{"compound": "Sc(SeO3)Br", "space_group": "Pnma", "method": "HSE06", "calculated direct gap Eg^dir [eV]": 4.84, "calculated band-gap energy (incl. SOC) [eV]": 4.77}